EAM (force field) predicts that beta1-AlCu₃ has a cell volume V of 180.1 Å³, a number of formula units Z of 4 and a volume per atom of 11.26 Å³.